DFT results

We ran DFT (PBE) on AlN (aluminum nitride) and found that its cell volume is 42.38 Å³ and its number of formula units Z is 2.
When Am2MnO2Se2 (P-4m2, #115) is calculated with DFT (r2SCAN), the conventional cell volume (Z = 1) is 139.9 Å³ and the volume per atom is 19.98 Å³.
When Cs3KNa4Se4 (P-43m, #215) is calculated with DFT (r2SCAN), the cell volume is 460.2 Å³, the number of atoms in the cell is 12 and the volume per atom is 38.35 Å³.
We ran DFT (PBEsol) on Ag4Ca2Cd3Mg (P-4m2, #115) and found that its unit-cell volume is 224.1 Å³, its number of formula units Z is 1 and its volume per atom is 22.41 Å³.
We ran DFT (r2SCAN) on BaGa4Pt4 (P42/nmc, #137) and found that its volume of the conventional unit cell is 346.3 Å³ and its number of atoms in the cell is 18.
We ran r2SCAN+rVV10 on AgBrTe2 (C2, #5) and found that its unit cell volume (Z = 4) is 515.7 Å³ and its volume per atom is 32.23 Å³.
We ran DFT (PBEsol) on La2YAlO6 (R-3) and found that its unit-cell volume (hexagonal axes, 30 atoms) is 386.3 Å³ and its volume per atom is 12.88 Å³.
We ran DFT (PBEsol) on Ga3Al3As5P (Cm) and found that its cell volume is 536.7 Å³ and its number of formula units Z is 2.
We ran PET-OMat-S (machine-learned potential) on Al4As3P (P-43m, #215) and found that its unit-cell volume is 182.7 Å³ and its number of formula units Z is 1.
We ran DFT (PBEsol) on NbW3 (P42/mmc, #131) and found that its cell volume (8 atoms) is 130.6 Å³.
We ran r2SCAN+rVV10 on In2NiSb3 (I4cm, #108) and found that its unit cell volume (24 atoms) is 586.8 Å³.
We ran GFN1-xTB (tight binding) on Al3Ga2NP4 (R3m, #160) and found that its cell volume (hexagonal axes) is 600.9 Å³ and its number of formula units Z is 3.